Simulation summary

La2Ni4Si3P (P4mm, No. 99) | DFT-r2SCAN | reflectivity at 450 nm 41 % | reflectivity at 550 nm 42 % | reflectivity at 633 nm 44 % | reflectivity at 650 nm 44 %
ErAlTeO6 (P-31c, No. 163) | DFT-r2SCAN (remark: 4f levels left out) | calculated Eg (direct) 4.49 eV | calculated band gap with SOC 4.41 eV | calculated direct gap Eg,dir with spin-orbit coupling included 4.49 eV
Sr3Ca2YTe6 (C2/m, No. 12) | r²SCAN+rVV10 | C46 -6.7 GPa
Cs2HfSeS2 (Cmcm) | r²SCAN+rVV10 | c-axis hole effective mass 0.48 m0 | hole effective mass along b 0.94 m0 | m*h,a 23 m0
FrRbAg2Te2 (P-3m1), +3.38% shear strain between [11-20] and [1-100] | PET-MAD-S 1.6 (machine-learned potential) | lowest zone-center optical phonon frequency (negative if imaginary) 31.99 1/cm
ScCo2RuC (P4/mmm, No. 123), (001) facet, outermost layer Co2C, subsurface ScRu | DFT-r2SCAN | E_vac − EF 4.84 eV
LiMoS2 (P-1) | DFT-r2SCAN | C44 73.1 GPa | C55 38.7 GPa | C66 48.3 GPa | C14 -0.3 GPa | C15 3.8 GPa | C16 0.5 GPa
RuAsP (Pmn21), holes | HSE06+SOC | Seebeck coefficient α for a doping density of 1e+18/cm³ at room temperature 456 μV K⁻¹ | Seebeck coefficient α for a doping density of 1e+19/cm³ at room temperature 268 μV K⁻¹ | Seebeck coefficient α for a doping density of 1e+20/cm³ at room temperature 128 μV K⁻¹ | Seebeck coefficient α for a doping density of 1e+21/cm³ at room temperature 58 μV K⁻¹
orthorhombic BaGeO3, missing O atom (v_O), Wyckoff site 4a, (x, y, z) = (0.24, 0.1, 0.59), atomic chemical potentials minimizing the defect formation energy | r²SCAN with HSE06 band edges (remark: further charges may be stable) | defect formation energy of the +2 charge state for EF at the valence band edge -4.17 eV | defect formation energy of the +1 charge state for EF at the valence band edge -1.62 eV | defect formation energy of the 0 charge state for EF at the valence band edge 0.57 eV
C13H16AgBrN2 (P-1, No. 2) | r²SCAN+rVV10 | first-neighbor distance r(C–H) 1.07 Å | distance between nearest carbon atoms 1.35 Å | first-neighbor distance r(C–N) 1.35 Å | first-neighbor distance r(Ag–C) 2.08 Å | first-neighbor distance r(Ag–Br) 2.54 Å
EuAg2InS4 (I-42m, No. 121) | DFT-r2SCAN | ΔHf -0.91 eV/atom
Mg3BN3 (P4/mmm), +2% biaxial strain in the (001) plane | DFT (LDA) | strain energy 6.893 meV/atom | mean biaxial stress (tension positive) 5.475 GPa
Zn3Al2S5Se (R3, No. 146), -1% isotropic strain within the (0001) plane | DFT-r2SCAN | lowest zone-center optical phonon frequency (negative if imaginary) 78.78 1/cm | relative permittivity εr (electronic contribution, averaged over directions) 5.107 | static refractive index n(0) averaged over directions 2.260 | signed birefringence (nε − nω) 0.024
Hf2MoZn (P4/mmm, No. 123) | DFT-r2SCAN | average interband ε₂ between 800 and 2500 nm 31
HgZn2Se3 (Cc, No. 9) | HSE06+SOC | equilibrium electron-hole pair density of the undoped crystal at 900 K 5.3e+15 cm⁻³
MnCo3P4 (Pm) | DFT-r2SCAN | ωp 2.79 eV | vF,rms 4.28 ×10⁵ m/s | product of electrical resistivity ρ and carrier mean free path λ 29.7 ×10⁻¹⁶ Ω m² | ħω_p,min 2.33 eV | maximum Drude plasma frequency 3.49 eV | ρλ product along the best axis 18.4 ×10⁻¹⁶ Ω m²
lead(100)/silver aluminum selenide (101) | r²SCAN+rVV10 with HSE06 band edges (remark: this method failed a lab check: a barrier's change between two metals on one substrate) | n-SBH 0.964 eV | p-SBH 1.35 eV
K2Mg(H2P2O7)2·2H2O (P-1) | DFT-r2SCAN | me* 0.53 m0
rock-salt SnSe (Fm-3m), (311) surface | r²SCAN+rVV10 | surface energy σ 0.35 J/m^2
Ru2TiSi (Fm-3m, No. 225) | HSE06+SOC | intrinsic S at 600 K 152 μV K⁻¹ | intrinsic S at 900 K 128 μV K⁻¹
VW2Si6 (Immm, No. 71), at a pressure of 8 GPa | LAK | calculated band gap 0.00 eV
Na9CeSi4S12 (C2) | r²SCAN shifted to the HSE06 gap | direct optical absorption onset E_onset at 1 μm⁻¹ 4.65 eV | calculated absorption onset relative to the band gap 1.15 eV | direct optical absorption onset E_onset at 10 μm⁻¹ 5.98 eV | optical absorption coefficient for vertical transitions at a wavelength of 589 nm 0.00 per μm | η_max of an ideal 0.5 μm thick solar cell (direct transitions only) 0.0 %
Li2Mg2TeO6 (C2/m) | r²SCAN+SOC | r²SCAN energy gap with spin-orbit interaction 3.95 eV
MAX-phase Nb2GeC | DFT-r2SCAN | absorptive part of the interband relative permittivity at 0.5 eV 37 | absorptive part of the interband relative permittivity at 0.75 eV 35 | absorptive part of the interband relative permittivity at 1 eV 35 | absorptive part of the interband relative permittivity at 1.25 eV 32 | absorptive part of the interband relative permittivity at 1.5 eV 31 | absorptive part of the interband relative permittivity at 2 eV 19